DFT results

Task: estimate the r2SCAN result for Ta2Rh2Au [P4/mbm].
Answer: unscreened free-carrier plasma energy ħω_p 3.88 eV, lowest of the three principal unscreened plasma energies 3.69 eV, first (lowest) plasmon energy 11.28 eV, solar absorptance of an opaque sample 44 %, fraction of daylight transmitted by a 10-nm-thick film 23 % and width of the photon-energy range with hyperbolic dispersion 0.00 eV

Q: What does r2SCAN give for IrCo₃ [Imm2, no. 44] ((001) plane strained biaxially by -0.8%)?
A: The DOS within ~0.2 eV of EF is 0.790 states/eV per atom, the mean carrier speed at the Fermi energy is 3.382 10⁵ m/s, the spin polarisation of the electronic states near the Fermi level is -42.84 % and the maximum atom-resolved spin moment is 1.839 μ_B.